Computed values

DFT (PBEsol) predicts that Cu3Mg in Pm-3m has a unit cell volume (Z = 1) of 51.57 Å³ and a volume per atom of 12.89 Å³.

PET-MAD-S 1.6 (machine-learned potential) predicts that tetragonal PbCdSe$_{2}$ in P4/nmm has a unit-cell volume (Z = 2) of 211.7 Å³.